DFT results

| formula | space group | system | observed | method | remark | result |
|---|---|---|---|---|---|---|
| Ag1 Dy3 Ge1 S7 | P63, no. 173 | Dy-on-Ag antisite | - | HSE06 | further charges may be stable; 4f levels left out | transition level (+2/0) above Ev 2.33 eV; transition level (+2/0) below Ec 0.59 eV |
| X1-La2SiO5 | - | Mg-for-La substitution, reduced coordinates (0.01, 0.12, 0.23), position 4e | - | HSE06 | - | double donor level (+2/+1) above Ev 1.05 eV; double donor level (+2/+1) below Ec 5.18 eV; transition level (+1/−1) above Ev 1.53 eV; transition level (+1/−1) below Ec 4.71 eV |
| Al3O3N | R-3m | C on O's site | - | r²SCAN with HSE06 band edges | further charges may be stable | transition level (+4/+3) above Ev 0.49 eV; transition level (+4/+3) below Ec 5.37 eV; triple donor level (+3/+2) above Ev 0.91 eV; triple donor level (+3/+2) below Ec 4.94 eV; double donor level (+2/+1) above Ev 1.20 eV; double donor level (+2/+1) below Ec 4.66 eV |
| baddeleyite-type TiO2 | P21/c | Nb on Ti's site | TiO2 (phase not stated): defect level below the conduction band 0.05 eV (for Nb, donor, approximate ionization energy), defect level below the conduction band 0.2 eV (for Nb, donor, impurity ionisation energy) | HSE06 | further charges may be stable | donor level (+1/0) above Ev 3.49 eV; donor level (+1/0) below Ec 0.35 eV |
| diamond cubic Si | Fd-3m | Se on Si's site next to Zn on Si's site | - | HSE06 | - | donor level (+1/0) above Ev 0.04 eV; donor level (+1/0) below Ec 1.10 eV |
| beta-SiC | - | defect pair of an Al-for-Si substitution and a B-for-C substitution | - | HSE06 | - | acceptor level (0/−1) above Ev 1.02 eV; acceptor level (0/−1) below Ec 1.21 eV; double acceptor level (−1/−2) above Ev 2.03 eV; double acceptor level (−1/−2) below Ec 0.20 eV |
| defect chalcopyrite ZnGa2S4 | - | Li-for-Zn substitution | - | DD-RSH-CAM | - | acceptor level (0/−1) above Ev 0.67 eV; acceptor level (0/−1) below Ec 3.48 eV |
| In1 S1 | R3m, no. 160 | Cl-for-S substitution, site at 0 0 0.29, multiplicity 3, Wyckoff letter a | - | r²SCAN+rVV10 with HSE06 band edges | further charges may be stable | transition level (+1/−1) above Ev 1.53 eV; transition level (+1/−1) below Ec 0.13 eV |
| Ag1 Al1 Te4 Zn2 | I-42m, no. 121 | Zn-on-Al antisite | - | r²SCAN+rVV10 with HSE06 band edges | - | acceptor level (0/−1) above Ev 0.05 eV; acceptor level (0/−1) below Ec 2.03 eV |
| B10 H4 K4 O19 | C2/c, no. 15 | Be-for-B substitution, on the 8f position with (x, y, z) = (0.04, 0.34, 0.83) | - | r²SCAN with HSE06 band edges | further charges may be stable | acceptor level (0/−1) above Ev 1.78 eV; acceptor level (0/−1) below Ec 5.23 eV |
| ordered Ga0.2Al0.8P | Imm2, no. 44 | Mg-for-Al substitution, Wyckoff position 4d (0, 0.2, 0.0) | - | r²SCAN with HSE06 band edges | - | acceptor level (0/−1) above Ev 0.07 eV; acceptor level (0/−1) below Ec 2.20 eV |
| X2-Y2SiO5 | C2/c, no. 15 | Y self-interstitial | - | HSE06 | further charges may be stable | triple donor level (+3/+2) above Ev 5.12 eV; triple donor level (+3/+2) below Ec 1.38 eV; double donor level (+2/+1) above Ev 5.22 eV; double donor level (+2/+1) below Ec 1.28 eV |
| h-GaTe | - | As-for-Te substitution | - | r²SCAN+rVV10 with HSE06 band edges | - | acceptor level (0/−1) above Ev 0.04 eV; acceptor level (0/−1) below Ec 0.86 eV |
| Ba5 Sb4 | Cmce, no. 64 | vacant Sb site, on the 8f position with (x, y, z) = (0, 0.11, 0.61) | - | r²SCAN+rVV10 with HSE06 band edges | further charges may be stable | donor level (+1/0) above Ev 0.35 eV; donor level (+1/0) below Ec 0.38 eV |
| alpha-Al2O3 | R-3c, no. 167 | defect pair of a Ga-for-Al substitution and interstitial Cu | - | PBE0 | - | triple donor level (+3/+2) above Ev 1.22 eV; double donor level (+2/+1) above Ev 3.17 eV |
| Be1 Te4 Zn3 | P-43m, no. 215 | interstitial H | - | HSE06 | - | transition level (+1/−1) above Ev 0.92 eV; transition level (+1/−1) below Ec 1.85 eV |
| Ag3 P1 S4 | Pmn21, no. 31 | vacant Ag site, 4b site (0.22, 0.3, 0.45) | - | r²SCAN with HSE06 band edges | - | acceptor level (0/−1) above Ev 0.14 eV; acceptor level (0/−1) below Ec 2.10 eV |
| Ca1 Sb2 Zn2 | P-3m1, no. 164 | Li-for-Ca substitution | - | DD-RSH-CAM | - | acceptor level (0/−1) above Ev 0.00 eV; acceptor level (0/−1) below Ec 0.58 eV |
| Cd1 Cl1 S2 Sb1 | Pnma, no. 62 | Te-for-Sb substitution | - | HSE06 | further charges may be stable | transition level (+1/−1) above Ev 1.54 eV; transition level (+1/−1) below Ec 0.87 eV |
| RbAg3S2 | C2/m | Dy on Ag's site, site 4i at 0.4 0 0.35 | - | DD-RSH-CAM | further charges may be stable; 4f levels left out | double donor level (+2/+1) above Ev 1.47 eV; double donor level (+2/+1) below Ec 0.08 eV; donor level (+1/0) above Ev 1.53 eV; donor level (+1/0) below Ec 0.02 eV |
| Ti2O(PO4)2 | P-1 | Nb on Ti's site, site 2i at 0.28 0.77 0.15 | - | r²SCAN with HSE06 band edges | further charges may be stable | donor level (+1/0) above Ev 3.91 eV |
| Ag2 Ba1 Se4 Sn1 | I222, no. 23 | vacant Ba site | - | r²SCAN+rVV10 with HSE06 band edges | - | acceptor level (0/−1) above Ev 0.03 eV; acceptor level (0/−1) below Ec 0.83 eV; double acceptor level (−1/−2) above Ev 0.13 eV; double acceptor level (−1/−2) below Ec 0.74 eV |
| CaGeO3 | I41/a | O vacancy, site 16f at 0.07 0.33 0.03 | - | HSE06 | further charges may be stable | transition level (+2/0) above Ev 2.86 eV; transition level (+2/0) below Ec 1.71 eV |
| Mg4 N4 Zr1 | P-1, no. 2 | Ce-for-Zr substitution | - | HSE06 | - | donor level (+1/0) above Ev 0.51 eV; donor level (+1/0) below Ec 1.90 eV |
| Cd1 Cu2 S2 Se2 Si1 | C2, no. 5 | vacant Se site | - | DD-RSH-CAM | - | transition level (+2/0) above Ev 0.69 eV; transition level (+2/0) below Ec 1.72 eV; acceptor level (0/−1) above Ev 2.32 eV; acceptor level (0/−1) below Ec 0.08 eV |
| In1 P3 Rb6 S14 | C2/c, no. 15 | N-for-S substitution, on the 8f position with (x, y, z) = (0.13, 0.39, 0.24) | - | HSE06 | - | donor level (+1/0) above Ev 0.47 eV; donor level (+1/0) below Ec 2.59 eV; acceptor level (0/−1) above Ev 1.55 eV; acceptor level (0/−1) below Ec 1.51 eV |
| In1 La3 O6 | Cmc21, no. 36 | La-on-In antisite | - | DD-RSH-CAM | - | double donor level (+2/+1) above Ev 1.03 eV; double donor level (+2/+1) below Ec 4.40 eV; donor level (+1/0) above Ev 1.63 eV; donor level (+1/0) below Ec 3.81 eV; transition level (0/−2) above Ev 4.75 eV; transition level (0/−2) below Ec 0.69 eV |
| melt-quenched amorphous O-Sn (33.3 at.% Sn, balance O) | - | Cu-for-Sn substitution, site-averaged | - | HSE06 | this method failed its lab check; a learned potential made the glass | acceptor level (0/−1) above Ev 1.32 eV; acceptor level (0/−1) below Ec 0.99 eV; double acceptor level (−1/−2) above Ev 1.60 eV; double acceptor level (−1/−2) below Ec 0.71 eV; transition level (0/−2) above Ev 1.46 eV; transition level (0/−2) below Ec 0.85 eV |
| Ag2 B1 Ga1 Se4 | I-4, no. 82 | Ga-on-Ag antisite, site at 0 0 0, multiplicity 2, Wyckoff letter a | - | HSE06 | further charges may be stable | double donor level (+2/+1) above Ev 1.10 eV; double donor level (+2/+1) below Ec 0.83 eV; donor level (+1/0) above Ev 1.19 eV; donor level (+1/0) below Ec 0.74 eV |
| dehydroxylated pyrophyllite (Al2Si4O11) | P-1 | interstitial Al | - | HSE06 | - | acceptor level (0/−1) above Ev 5.44 eV; acceptor level (0/−1) below Ec 0.67 eV |
| F6 Ga1 K2 Li1 | Fm-3m, no. 225 | Si-for-Ga substitution | - | HSE06 | further charges may be stable | donor level (+1/0) above Ev 8.26 eV; donor level (+1/0) below Ec 0.76 eV |
| B1 N1 | F-43m, no. 216 | defect pair of a C-for-N substitution and an O-for-N substitution | - | PBE0 | - | donor level (+1/0) above Ev 0.65 eV |